First-principles data

With DFT (r2SCAN), we obtain for Al1 In2 Pd1 Rh2 Zr3 (Amm2, orthorhombic) a V$_{zz}$ at the In nucleus of 8.96 ×10²¹ V/m², a η of the EFG at In of 0.47, a magnitude of C$_Q$(In) of 167 MHz, a highest ν$_{NQR}$(In) of 27.4 MHz, a V$_{zz}$ at the Al nucleus of 1.01 ×10²¹ V/m² and a η of the EFG at Al of 0.26.

With DFT (r2SCAN), we obtain for Al1 Cu2 Ga1 Pd2 Ti2 (P$\bar{4}$m2, tetragonal) a V$_{zz}$ at the Al nucleus of -0.01 ×10²¹ V/m².

With r²SCAN+U, we obtain for Ag2MnAuCl8 (P-1) a V$_{zz}$ at the Ag nucleus of 1.32 ×10²¹ V/m² and a η of the EFG at Mn of 0.53.

Calculations on Nb1 Te4 Ti1 (P2/m, monoclinic) with r²SCAN+rVV10 yield a V$_{zz}$ at the Ti nucleus of -3.62 ×10²¹ V/m², a η of the EFG at Ti of 0.13, a magnitude of C$_Q$(Ti) of 21.6 MHz, a highest ν$_{NQR}$(Ti) of 4.63 MHz, a V$_{zz}$ at the Nb nucleus of -7.27 ×10²¹ V/m² and a η of the EFG at Nb of 0.11.

With DFT (r2SCAN), we obtain for Au1 Sc2 Se1 (R$\bar{3}$m, rhombohedral) a V$_{zz}$ at the Sc nucleus of 0.09 ×10²¹ V/m², a η of the EFG at Sc of 0.00, a magnitude of C$_Q$(Sc) of 0.480 MHz, a highest ν$_{NQR}$(Sc) of 0.103 MHz, a V$_{zz}$ at the Se nucleus of 2.01 ×10²¹ V/m² and a η of the EFG at Se of 0.00.

Calculations on Ag1 Cs1 S3 Th1 (Cmcm, orthorhombic) with r²SCAN+rVV10 yield a V$_{zz}$ at the Cs nucleus of 5.95 ×10²¹ V/m², a η of the EFG at Cs of 0.08, a magnitude of C$_Q$(Cs) of 0.494 MHz, a highest ν$_{NQR}$(Cs) of 0.106 MHz, a V$_{zz}$ at the Ag nucleus of -3.89 ×10²¹ V/m² and a η of the EFG at Ag of 0.39.

With DFT (r2SCAN), we obtain for RuPd2In3 (P4/mmm) a V$_{zz}$ at the Ru nucleus of 2.73 ×10²¹ V/m², a η of the EFG at Ru of 0.00, a magnitude of C$_Q$(Ru) of 30.4 MHz, a highest ν$_{NQR}$(Ru) of 9.11 MHz, a V$_{zz}$ at the Pd nucleus of -1.25 ×10²¹ V/m² and a η of the EFG at Pd of 0.00.

With r²SCAN+rVV10, we obtain for In1 Mn1 Te3 Zr1 (Cmcm, orthorhombic) a V$_{zz}$ at the Mn nucleus of -2.72 ×10²¹ V/m², a η of the EFG at Mn of 0.47, a magnitude of C$_Q$(Mn) of 21.7 MHz, a highest ν$_{NQR}$(Mn) of 6.26 MHz, a V$_{zz}$ at the In nucleus of 2.08 ×10²¹ V/m² and a η of the EFG at In of 0.26.